First-principles data

orthorhombic intermetallic CuIn₃ in Pnma was studied in r2SCAN meta-GGA, where its plasma energy ħω_p equals 6.77 eV, its √⟨v_F²⟩ equals 10.3 ×10⁵ m/s, its ρλ equals 11.6 ×10⁻¹⁶ Ω m², its minimum plasma frequency equals 5.42 eV, its ωp,max equals 7.49 eV and its best-axis ρλ equals 9.70 ×10⁻¹⁶ Ω m².
Within HSE06 hybrid DFT, ZrNiCuAl in F-43m (remark: without LO-TO splitting) is found to have an ω_max(Γ) of 274 cm⁻¹.
Within r²SCAN shifted to the HSE06 gap, orthorhombic YCuO₃ (yttrium copper oxide) in Pbcm is found to have a computed blueshift of the absorption onset from the bandgap of 0.33 eV, a direct absorption edge (α = 10 μm⁻¹) of 3.01 eV, a direct absorption coefficient at 589 nm of 0.00 per μm and a photovoltaic efficiency limit of a 0.5 μm film from direct optical transitions of 5.3 %.
Within r²SCAN+rVV10, Ca2GaSbP in P21/m is found to have an imaginary dielectric function ε2 (interband only) at 3 eV of 9.9 and an imaginary dielectric function ε2 (interband only) at 5 eV of 8.9.